With PBEsol, we obtain for tetragonal NaCdSb (P4/nmm, #129) a cell volume V of 161.0 Å³, a number of formula units Z of 2 and a volume per atom of 26.83 Å³.
With r²SCAN, we obtain for monoclinic In7Ga2Bi2 (C2/m, #12) a conventional cell volume of 581.2 Å³, a number of atoms in the cell of 22 and a volume per atom of 26.42 Å³.
Calculations on TaVS5 (I4mm) with PET-MAD-S 1.6 (machine-learned potential) yield a volume of the unit cell of 442.2 Å³ and a number of formula units Z of 2.
Calculations on monoclinic ZrTi2Cl6 (C2/m, #12) with r2SCAN+U+rVV10 yield a unit-cell volume (Z = 2) of 411.5 Å³.
Calculations on Sc3MoRu4 (P4/mmm) with HSE06 yield a unit cell volume (Z = 1) of 126.2 Å³ and a volume per atom of 15.77 Å³.
Calculations on monoclinic Pd3Se4 (C2/m, #12) with r2SCAN+rVV10 yield a conventional cell volume of 271.2 Å³, a number of formula units Z of 2 and a volume per atom of 19.37 Å³.
With MACE-MPA-0 (machine-learned potential), we obtain for orthorhombic CeNi4Al (Cmmm, #65) a volume of the unit cell of 172.2 Å³ and a number of atoms in the cell of 12.
With LDA, we obtain for monoclinic BaAs2P (C2/m, #12) a volume of the unit cell (Z = 4) of 403.3 Å³ and a volume per atom of 25.21 Å³.
With Stillinger-Weber (force field), we obtain for rhombohedral ordered Cd0.8Zn0.2Te (R3m, #160) a conventional cell volume (hexagonal axes, 30 atoms) of 982.0 Å³.
Calculations on MgZnAl (P-62m) with r2SCAN-L yield a unit-cell volume (9 atoms) of 156.0 Å³ and a volume per atom of 17.33 Å³.
Calculations on trigonal BaPbZn2O2S2 (P3m1, #156) with rev-vdW-DF2 yield a cell volume (Z = 1) of 163.3 Å³.
With r2SCAN+rVV10, we obtain for monoclinic Y3SiTe2 (C2/c, #15) a unit cell volume of 665.5 Å³, a number of atoms in the cell of 24 and a volume per atom of 27.73 Å³.